First-principles data

We ran DFT (r2SCAN) on magnesium zinc oxide (Mg2ZnO3) [I4/mmm] and found that its magnetic moment is 0.00 μB per formula unit.
When lithium vanadium bromide (LiVBr3) [R-3c] is calculated with DFT-PBE, the magnetic moment is 3.0 μB per formula unit.
We ran r2SCAN+U on nickel vanadium oxide (Ni4V9O27) [P-1] (remark: the magnetic order is undecided) and found that its magnetic moment is 7.00 μB per formula unit.
When potassium aluminum hexahydride [P21/c] is calculated with hybrid DFT (HSE06), the magnetic moment is 0.00 μB per formula unit.
When Sb8Te3 [R-3m] is calculated with r2SCAN+rVV10, the magnetic moment is 0.00 μB per formula unit.
When barium copper rhenium oxide (Ba4Cu3ReO12) [I4/mmm] is calculated with r2SCAN+U (remark: the magnetic order is undecided), the magnetic moment is 2.0 μB per formula unit.
When chromium monoselenide [P63/mmc] is calculated with optB86b-vdW (remark: not the ground state), the magnetic moment is 3.49 μB per formula unit.
We ran DFT-PBEsol on barium cobalt silicide (BaCo2Si) [P63/mmc] (remark: another spin order may be lower) and found that its magnetic moment is 1.42 μB per formula unit.
We ran hybrid DFT (HSE06) on the Pd-Ni-Cu compound PdNi4Cu4 [I4/mmm] (remark: other calculations of this phase find no net moment) and found that its magnetic moment is 2.74 μB per formula unit.
When Ru8GeSi7 [Pm-3m] is calculated with DFT (r2SCAN), the magnetic moment is 0.00 μB per formula unit.
When yttrium technetium silicide (Y2Tc3Si4) [P21/c] is calculated with DFT (r2SCAN), the magnetic moment is 0.00 μB per formula unit.
When KNi5BeAs2 [P4/mmm] is calculated with DFT (r2SCAN), the magnetic moment is 0.00 μB per formula unit.
We ran DFT (r2SCAN) on zirconium vanadium arsenide (ZrVAs2) [P63mc] (remark: not the ground state) and found that its magnetic moment is 2.30 μB per formula unit.
When CuRuO3F [P-1] is calculated with r2SCAN+U, the magnetic moment is 0.00 μB per formula unit.
When sodium lanthanum antimonide (Na3La2Sb3) [R-3m] is calculated with r2SCAN+rVV10, the magnetic moment is 0.00 μB per formula unit.
When quadruple perovskite LaCu3Ru4O12 is calculated with DFT-PBEsol (remark: the magnetic order is undecided), the magnetic moment is 1.63 μB per formula unit.
When the Sc-Fe-Zn compound Sc4FeZn3 [P4/mmm] is calculated with DFT (r2SCAN), the magnetic moment is 0.87 μB per formula unit.
We ran HSEsol on GaGe26Te27 [Fm-3m] and found that its magnetic moment is 0.00 μB per formula unit.
We ran SCAN on the Au-Co-Sn compound AuCo2Sn2 [Pmma] (remark: another spin order may be lower) and found that its magnetic moment is 1.26 μB per formula unit.
We ran DFT (r2SCAN) on scandium titanium nitride (Sc5TiN4) [C2/m] and found that its magnetic moment is 0.00 μB per formula unit.
When the Hf-Mn-Au compound Hf2MnAu9 [P4/mmm] is calculated with DFT (LDA) (remark: another spin order may be lower), the magnetic moment is 4.54 μB per formula unit.
When SrHfGe2O7 [C2] is calculated with r2SCAN+rVV10, the magnetic moment is 0.00 μB per formula unit.
When cesium yttrium selenide (Cs2YSe6) [R-3] is calculated with r2SCAN+rVV10, the magnetic moment is 1.0 μB per formula unit.
When yttrium zinc gallium oxide (YZnGaO4) [P31m] is calculated with DFT (r2SCAN), the magnetic moment is 0.00 μB per formula unit.
When the Ti-V-Co compound Ti4VCo5 [P4/mmm] is calculated with DFT (r2SCAN), the magnetic moment is 5.66 μB per formula unit.
We ran DFT (r2SCAN) on hafnium tantalum nitride (Hf3Ta2N3) [I4/mmm] and found that its magnetic moment is 0.00 μB per formula unit.
We ran DFT-PBEsol on Co8Sb3As [P4mm] (remark: another spin order may be lower) and found that its magnetic moment is 5.16 μB per formula unit.
When rhodium telluride (Rh7Te) [P4/nmm] is calculated with DFT-PBE, the magnetic moment is 0.00 μB per formula unit.
We ran DFT (r2SCAN) on palladium copper telluride (Pd6CuTe) [Fm-3m] and found that its magnetic moment is 0.00 μB per formula unit.
When the Pt-Pd-Co compound PtPd3Co4 [I4/mmm] is calculated with DFT-PBEsol (remark: another spin order may be lower), the magnetic moment is 8.83 μB per formula unit.
When KNaSmTaO5 [P4/nmm] is calculated with DFT (r2SCAN) (remark: 4f moments left out), the magnetic moment is 0.00 μB per formula unit.
When Be9N [R-3m] is calculated with DFT (r2SCAN), the magnetic moment is 0.00 μB per formula unit.